Calculated properties

Calculations on Zr4Fe3Rh (Pmmm) with DFT-r2SCAN yield an electron occupation of the 4d subshell per zirconium atom of 3.1, an occupied Zr 4d band centre relative to EF of -2.25 eV, an electron occupation of the 3d subshell per iron atom of 6.9, an occupied Fe 3d band centre relative to EF of -1.71 eV, an electron occupation of the 4d subshell per rhodium atom of 8.3 and an occupied Rh 4d band centre relative to EF of -3.20 eV.